Calculated properties

Q: What does r2SCAN meta-GGA give for orthorhombic MoRbSbO6 (Ima2)?
A: The volume of the conventional unit cell (Z = 4) is 550.8 Å³.

Task: estimate the r2SCAN+rVV10 result for triclinic GeSb2Se7 (P1).
Answer: volume of the conventional unit cell (30 atoms) 827.4 Å³ and volume per atom 27.58 Å³

Task: estimate the r2SCAN+rVV10 result for trigonal Ta2PbS2 (P-3m1).
Answer: volume of the conventional unit cell 104.1 Å³ and number of formula units Z 1

Task: estimate the r2SCAN meta-GGA result for Ruddlesden-Popper Ba2SnO4 (I4/mmm).
Answer: volume of the conventional unit cell 232.3 Å³ and number of formula units Z 2

Task: estimate the SG4 result for monoclinic KSeAsS (Cc).
Answer: volume of the conventional unit cell (16 atoms) 511.1 Å³

Task: estimate the DFT (PBEsol) result for orthorhombic Ag2SO2 (Fdd2).
Answer: volume of the conventional unit cell (40 atoms) 572.4 Å³ and volume per atom 14.31 Å³

Q: What does SevenNet-l3i5 (machine-learned potential) give for ZrRuFeSn (P4/nmm)?
A: The volume of the conventional unit cell (Z = 2) is 131.8 Å³.

Q: What does r2SCAN+rVV10 give for monoclinic AlSr2H4I3 (P2_1)?
A: The volume of the conventional unit cell (20 atoms) is 538.4 Å³.

Q: What does r2SCAN meta-GGA give for tetragonal Al4ZnCu (I4_1/amd)?
A: The volume of the conventional unit cell (24 atoms) is 393.8 Å³.

Task: estimate the r2SCAN meta-GGA result for CsCl-type PtZr.
Answer: volume of the conventional unit cell (2 atoms) 37.34 Å³

Q: What does TM give for orthorhombic InLaOSe2 (Aem2)?
A: The volume of the conventional unit cell (Z = 4) is 453.0 Å³.

Task: estimate the HSEsol result for tetragonal Pd2EuSi2 (I4/mmm).
Answer: volume of the conventional unit cell (Z = 2) 175.5 Å³